Compound, Symmetry, System, Method, Remark, Result
melilite-type Eu2MgO7Si2, -, at a temperature of 300 K, DFT-r2SCAN, -, lattice thermal conductivity (a) 2.3 W/(m K); lattice thermal conductivity (b) 2.3 W/(m K); lattice thermal conductivity (c) 1.6 W/(m K)
Bi2MgSr2, Cmc2_1, at a temperature of 600 K, r2SCAN+rVV10, -, lattice thermal conductivity 0.77 W/(m K); isotopically pure lattice thermal conductivity 0.77 W/(m K); lattice thermal conductivity in 100 nm grains 0.61 W/(m K); lattice thermal diffusivity 0.66 mm²/s; isochoric heat capacity 1.17 MJ/(m³ K); heat capacity weighted anharmonic linewidth percent of frequency 4.5
lithium neodymium tetraphosphate, C2/c, at a temperature of 600 K, DFT-r2SCAN, -, lattice thermal conductivity (a) 1.8 W/(m K); lattice thermal conductivity (b) 1.9 W/(m K); lattice thermal conductivity (c) 1.7 W/(m K)
Ta2Ru3Sn2, R3m, at 600 K, DFT-r2SCAN, -, lattice thermal conductivity 5.2 W/(m K); isotopically pure lattice thermal conductivity 5.3 W/(m K); lattice thermal conductivity in 100 nm grains 3.8 W/(m K); lattice thermal diffusivity 2.2 mm²/s; isochoric heat capacity 2.34 MJ/(m³ K); heat capacity weighted anharmonic linewidth percent of frequency 1.2
Ba3MgO9Rh2, P6_3/mmc, at a temperature of 300 K, DFT-r2SCAN, -, lattice thermal conductivity (a) 3.7 W/(m K); lattice thermal conductivity (b) 3.7 W/(m K); lattice thermal conductivity (c) 3.8 W/(m K)
BiLaO6Sn, P-31c, at a temperature of 600 K, DFT-r2SCAN, -, lattice thermal conductivity 3.2 W/(m K); isotopically pure lattice thermal conductivity 3.2 W/(m K); lattice thermal conductivity in 100 nm grains 2.6 W/(m K); lattice thermal diffusivity 1.2 mm²/s; isochoric heat capacity 2.59 MJ/(m³ K); heat capacity weighted anharmonic linewidth percent of frequency 3.0
BaO14P4Sc2, P-1, at a temperature of 300 K, DFT-r2SCAN, -, lattice thermal conductivity (a) 2.5 W/(m K); lattice thermal conductivity (b) 2.2 W/(m K); lattice thermal conductivity (c) 2.5 W/(m K)
strontium monofluorophosphate, P2_1/c, at a temperature of 600 K, DFT-r2SCAN, -, lattice thermal conductivity (b) 1.3 W/(m K)
strontium pyrotantalate, C2/m, at a temperature of 300 K, DFT-r2SCAN, -, lattice thermal conductivity (a) 3.6 W/(m K); lattice thermal conductivity (b) 3.1 W/(m K); lattice thermal conductivity (c) 3.6 W/(m K)
2H-LiNbS2, -, at a temperature of 300 K, DFT-r2SCAN, -, lattice thermal conductivity (a) 19 W/(m K); lattice thermal conductivity (b) 19 W/(m K); lattice thermal conductivity (c) 2.6 W/(m K)
monoclinic samarium oxymolybdate, -, at a temperature of 300 K, DFT-r2SCAN, -, lattice thermal conductivity (a) 2.6 W/(m K); lattice thermal conductivity (b) 2.4 W/(m K); lattice thermal conductivity (c) 3.3 W/(m K)
HoS3Sc, Pnma, at a temperature of 600 K, DFT-r2SCAN, -, lattice thermal conductivity (a) 1.2 W/(m K); lattice thermal conductivity (b) 1.1 W/(m K); lattice thermal conductivity (c) 0.97 W/(m K)
PdCrO4, Cmmm, at 600 K, DFT-r2SCAN, -, lattice thermal conductivity (a) 12 W/(m K); lattice thermal conductivity (b) 14 W/(m K); lattice thermal conductivity (c) 25 W/(m K)
trirutile-type lithium hexafluorogermanate, -, at a temperature of 300 K, DFT-r2SCAN, -, lattice thermal conductivity 3.7 W/(m K); isotopically pure lattice thermal conductivity 3.7 W/(m K); lattice thermal conductivity in 100 nm grains 3.1 W/(m K); lattice thermal diffusivity 1.1 mm²/s; isochoric heat capacity 3.25 MJ/(m³ K); heat capacity weighted anharmonic linewidth percent of frequency 4.8
CrNdOSe2, C2/m, at a temperature of 600 K, DFT-r2SCAN, -, lattice thermal conductivity (a) 2.8 W/(m K); lattice thermal conductivity (b) 4.2 W/(m K); lattice thermal conductivity (c) 2.5 W/(m K)
double perovskite Eu2HoO6Ta, -, at a temperature of 300 K, DFT-r2SCAN, -, lattice thermal conductivity (a) 3.7 W/(m K); lattice thermal conductivity (b) 3.9 W/(m K); lattice thermal conductivity (c) 4.0 W/(m K)
GaMnO6Ta, P4_2nm, at a temperature of 600 K, r2SCAN+U, -, lattice thermal conductivity (a) 4.8 W/(m K); lattice thermal conductivity (b) 4.8 W/(m K); lattice thermal conductivity (c) 5.0 W/(m K)
Ni3VO4(AsO4), C2/m, at 300 K, r2SCAN+U, -, lattice thermal conductivity (a) 11 W/(m K); lattice thermal conductivity (b) 13 W/(m K); lattice thermal conductivity (c) 14 W/(m K)
Cd2Si2AsP3, C2, at 600 K, DFT-r2SCAN, -, lattice thermal conductivity 4.5 W/(m K); isotopically pure lattice thermal conductivity 4.5 W/(m K); lattice thermal conductivity in 100 nm grains 2.0 W/(m K); lattice thermal diffusivity 2.5 mm²/s; isochoric heat capacity 1.82 MJ/(m³ K); heat capacity weighted anharmonic linewidth percent of frequency 2.1
FeMnOTe, P2_1/m, at a temperature of 300 K, DFT-r2SCAN, "metallic, and in good metals electrons carry most of the heat; the lattice part leaves out scattering by electrons, so may be too high", lattice thermal conductivity 2.9 W/(m K); isotopically pure lattice thermal conductivity 2.9 W/(m K); lattice thermal conductivity in 100 nm grains 2.1 W/(m K); lattice thermal diffusivity 1.5 mm²/s; isochoric heat capacity 1.94 MJ/(m³ K); heat capacity weighted anharmonic linewidth percent of frequency 2.9
FHfN, P2_1/c, at a temperature of 300 K, DFT-r2SCAN, -, lattice thermal conductivity 6.1 W/(m K); isotopically pure lattice thermal conductivity 6.1 W/(m K); lattice thermal conductivity in 100 nm grains 5.0 W/(m K); lattice thermal diffusivity 2.3 mm²/s; isochoric heat capacity 2.61 MJ/(m³ K); heat capacity weighted anharmonic linewidth percent of frequency 2.5
molybdenum ferrite, C2/m, at a temperature of 600 K, r2SCAN+U, -, lattice thermal conductivity (a) 8.4 W/(m K); lattice thermal conductivity (b) 8.7 W/(m K); lattice thermal conductivity (c) 8.8 W/(m K)
Bi2CuIrO8, Cmmm, at a temperature of 300 K, DFT-r2SCAN, "metallic, and in good metals electrons carry most of the heat; the lattice part leaves out scattering by electrons, so may be too high", lattice thermal conductivity 6.7 W/(m K); isotopically pure lattice thermal conductivity 6.7 W/(m K); lattice thermal conductivity in 100 nm grains 4.8 W/(m K); lattice thermal diffusivity 2.5 mm²/s; isochoric heat capacity 2.70 MJ/(m³ K); heat capacity weighted anharmonic linewidth percent of frequency 2.7
At2CLu2, P-3m1, at a temperature of 300 K, r2SCAN+rVV10, -, lattice thermal conductivity (a) 4.6 W/(m K); lattice thermal conductivity (b) 4.6 W/(m K); lattice thermal conductivity (c) 0.78 W/(m K)